- MoIrPt (space group Imm2): r²SCAN energy above hull 66 meV/atom, cohesive energy 6.45 eV/atom, states at Fermi level 0.61 per eV per atom, unenhanced Sommerfeld coefficient 4.29 mJ/(mol K²), density 17.99 g/cm³, formation energy with spin-orbit coupling -0.296 eV/atom